First-principles data

Q: What does r2SCAN+rVV10 give for Ti2AlN (0001)/NbGa3 (001)?
A: The ideal work of separation is 4.62 J/m^2, the shortest distance across the interface is 2.63 Å and the ΔΦ (Ti2AlN relative to NbGa3) is 0.22 eV.

Q: What does DFT (r2SCAN) give for HfSnP2O8 in C2/m?
A: The elastic stiffness constant C44 is 48.4 GPa, the elastic stiffness constant C55 is 36.3 GPa, the elastic stiffness constant C66 is 41.6 GPa, the elastic stiffness constant C15 is 24.8 GPa, the elastic stiffness constant C25 is 28.6 GPa and the elastic stiffness constant C35 is 17.8 GPa.